GaP/In0.1875Al0.8125P on Al0.25Ga0.75P(001) was studied in HSE06 + SOC, where its conduction band lineup (In<sub>0.1875</sub>Al<sub>0.8125</sub>P measured from GaP) equals -0.510 eV, its valence band lineup (GaP measured from In<sub>0.1875</sub>Al<sub>0.8125</sub>P) equals 0.394 eV, its calculated bandgap of GaP equals 2.20 eV and its calculated bandgap of In<sub>0.1875</sub>Al<sub>0.8125</sub>P equals 2.08 eV. tetragonal ordered MnGa<sub>0.5</sub>Al<sub>0.5</sub> (P4/mmm, tetragonal) was studied in r2SCAN, where its formation energy equals -0.28 eV per atom. monoclinic Ag<sub>3</sub>CuF<sub>6</sub> (P2<sub>1</sub>/c, monoclinic) was studied in r2SCAN, where its G-modulus equals 11.0 GPa, its modulus of elasticity equals 31.4 GPa, its lateral contraction ratio ν equals 0.43, its density equals 6.21 g/cc, its modulus of hydrostatic compression equals 75.4 GPa and its universal anisotropy factor A<sub>U</sub> equals 1.6. Within r2SCAN, cubic Mg<sub>3</sub>Ni<sub>20</sub>B<sub>6</sub> (Fm-3m, cubic) is found to have a reflectance at 450 nm of 45 %, a reflectance at 550 nm of 57 %, a reflectance at 633 nm of 63 % and a reflectance at 650 nm of 64 %. Na4Ra3P4 (Immm) was studied in r2SCAN+rVV10, where its minimum P–P interatomic distance equals 2.29 Å, its NN Na–P separation equals 2.92 Å and its NN Ra–P separation equals 3.38 Å. Within r2SCAN, SrIrPdGa2 (I-4m2) is found to have a calculated SOC-corrected band gap of 0.00 eV. Within r2SCAN+rVV10, CuAl<sub>2</sub> (110) deposited on RuGa<sub>2</sub> (010) is found to have a shortest interfacial contact distance of 2.49 Å and a dipole-induced potential shift at the interface of -0.375 eV. Within r2SCAN+rVV10, SnPbSeTe (R3m) is found to have a density of 7.294 g/cc, a mean NN distance of 3.088 Å, a lattice parameter a of 4.411 Å, a lattice parameter c of 43.16 Å and a Pb-site bond distance averaged over the first neighbor shell of 3.126 Å. The interchange of one Mo atom and one Sr atom in scheelite-type strontium molybdate (I4<sub>1</sub>/a, tetragonal) (charge: 0) was studied in r2SCAN (remark: ends as another defect, in which an exchanged atom lies far from the site that it was given), where its E<sub>f</sub> (close antisite pair) equals 6.39 eV. Zn3HgSe4 (Cm) was studied in HSE06, where its formation energy equals -0.71 eV per atom. Y4Ru3Pt (Pmmm) was studied in r2SCAN, where its atomic volume equals 19.9 Å3/atom. tetragonal ZrMoRu (I4mm, tetragonal) was studied in PBEsol, where its near-Fermi-level density of states (DOS, window half-width ≈ 0.2 eV) equals 0.965 states/eV per atom, its mean carrier speed at the Fermi energy equals 3.424 10⁵ m/s, its G<sub>Hill</sub> equals 62.38 GPa, its E<sub>Hill</sub> equals 170.4 GPa, its single-crystal elastic constant C11 equals 275.1 GPa and its single-crystal elastic constant C12 equals 223.6 GPa. Within r2SCAN, colquiriite-type LiCaGaF<sub>6</sub> is found to have an atomic volume of 12.1 Å3/atom. NiAuZn (I4mm) was studied in r2SCAN, where its V<sub>zz</sub>(Ni) equals 0.28 ×10²¹ V/m², its EFG asymmetry (Ni) equals 0.00, its modulus of the nickel nuclear quadrupole coupling e²Qq/h equals 1.11 MHz, its position of the highest-frequency peak in the nickel NQR spectrum equals 0.555 MHz, its V<sub>zz</sub>(Zn) equals 0.23 ×10²¹ V/m² and its EFG asymmetry (Zn) equals 0.00. monoclinic C<sub>6</sub>H<sub>16</sub>I<sub>2</sub>N<sub>2</sub>Pt (C2/c, monoclinic) was studied in r2SCAN + SOC, where its spin splitting of the valence band equals 0.00 meV, its valence-band linear Rashba/Dresselhaus spin-splitting coefficient equals 0.00 eV Å, its conduction-band spin splitting Δ<sub>c</sub> equals 0.00 meV and its spin-splitting strength α in the conduction band equals 0.00 eV Å. rhombohedral Na<sub>4</sub>TlIn<sub>3</sub>O<sub>8</sub> (R-3m, rhombohedral) (at 600 kelvin) was studied in r2SCAN, where its frequency at which the normalised accumulated lattice thermal conductivity for 100 nm crystallites reaches 50% equals 74 cm-1 and its frequency at which the normalised accumulated lattice thermal conductivity for 100 nm crystallites reaches 90% equals 221 cm-1. orthorhombic BaEr<sub>2</sub>ZnO<sub>5</sub> (Pnma, orthorhombic) was studied in HSE06+D3, where its optical permittivity ε<sub>opt</sub> equals 3.98. Within HSE06+D3(BJ), triclinic C<sub>3</sub>H<sub>10</sub>Cl<sub>2</sub>N<sub>2</sub>O<sub>4</sub> (P-1, triclinic) is found to have a formation energy of -0.20 eV per atom. A (100) slab of monoclinic Bi<sub>2</sub>IrO<sub>6</sub> (Pc, monoclinic) (top layer half a plane of O, then Bi) was studied in r2SCAN, where its workfunction equals 4.86 eV. A (031) slab of orthorhombic Fe<sub>2</sub>NiB (Pnma, orthorhombic) was studied in r2SCAN, where its specific surface energy equals 2.49 J m⁻². Sb<sub>P</sub> in indium phosphide (InP) (Δμ at the growth limit of lowest defect ΔH<sub>f</sub>) was studied in r2SCAN+rVV10 with HSE06 band edges, where its energy of formation for net charge 0 with the electron chemical potential at the VBM equals 0.39 eV. Within r2SCAN, tetragonal YMg<sub>3</sub>Au<sub>4</sub> (P4/mmm, tetragonal) is found to have a (ρλ)_max (worst transport axis) of 10.8 ×10⁻¹⁶ Ω m². C14H15ClO2S (P-1) was studied in r2SCAN+rVV10, where its number of 3p electrons per sulfur atom in filled states equals 2.8, its DOS-weighted average of E − E<sub>VBM</sub> over occupied S 3p states equals -4.89 eV, its number of 3p electrons per chlorine atom in filled states equals 5.1 and its DOS-weighted average of E − E<sub>VBM</sub> over occupied Cl 3p states equals -3.32 eV. Within r2SCAN, orthorhombic PrRhGe (Pnma, orthorhombic) is found to have an intraband plasma frequency of 3.34 eV, a v<sub>F</sub>,rms of 3.52 ×10⁵ m/s, a ρ·λ of 17.1 ×10⁻¹⁶ Ω m², a plasma frequency along the direction where it is lowest of 3.02 eV, a max. plasma freq. of 3.66 eV and a resistivity scaling figure of merit ρλ for the best axis of 14.3 ×10⁻¹⁶ Ω m². Within r2SCAN, orthorhombic La<sub>3</sub>Pd<sub>2</sub>Zn<sub>2</sub>Si<sub>4</sub> (Immm, orthorhombic) is found to have a C<sub>abs</sub>/V of a small sphere in water (400–700 nm) of 19 μm²/μm³ and a C<sub>abs</sub>/V of a small sphere in water (700–1350 nm) of 8.1 μm²/μm³. monoclinic SrPt<sub>2</sub>As<sub>2</sub> (P2<sub>1</sub>/c, monoclinic) was studied in r2SCAN+rVV10, where its spin polarization P of the electric current (P < 0 for minority spin) equals 0.00 %, its rms Fermi velocity equals 3.47 10⁵ m/s, its ω<sub>p</sub>,min over all directions equals 2.10 eV, its resistivity–mean free path product equals 21.6 10⁻¹⁶ Ω m², its resistivity times electron mean free path along the axis where the product is smallest equals 13.7 10⁻¹⁶ Ω m² and its worst-axis ρλ product equals 39.1 10⁻¹⁶ Ω m². brown phase BaNd<sub>2</sub>CuO<sub>5</sub> was studied in r2SCAN, where its formation energy equals -2.86 eV per atom. rhombohedral TlPbF<sub>3</sub> (R3c, rhombohedral) was studied in r2SCAN, where its electron DOS effective mass equals 2.6 m₀, its effective DOS N<sub>c</sub> (T = 300 K) equals 1e+20 cm⁻³, its E<sub>CB2</sub> − E<sub>CB1</sub> equals 0.37 eV, its hole mass equals 2.3 m₀, its effective hole mass for density of states calculations equals 2.3 m₀ and its N<sub>V</sub> (300 K) equals 9e+19 cm⁻³. An isolated sheet of monoclinic ordered MoSe<sub>1.5</sub>Te<sub>0.5</sub> (Pm, monoclinic) (3-layer) was studied in r2SCAN+rVV10, where its energy of cleavage equals 0.35 J m⁻². hexagonal CsIF<sub>2</sub> (P6<sub>3</sub>/mmc, hexagonal) was studied in r2SCAN shifted to the HSE06 gap, where its threshold energy for direct absorption of 1 per micrometer equals 6.05 eV, its calculated absorption threshold measured from the band-gap energy equals 2.12 eV, its threshold energy for direct absorption of 10 per micrometer equals 6.75 eV, its direct-transition absorption coefficient α(589 nm) equals 0.00 per μm and its ideal solar cell efficiency for a 0.5 μm thick absorber with direct absorption only equals 0.0 %. Y3Au2 on AlP(001) was studied in r2SCAN, where its areal energy density of the interface equals -0.61 J m⁻². Within r2SCAN+rVV10, SrO (100) deposited on cubic CuI (100) is found to have a work of interfacial separation of 0.710 J m⁻², a shortest interfacial contact distance of 1.80 Å and a dipole-induced potential shift at the interface of -2.50 eV.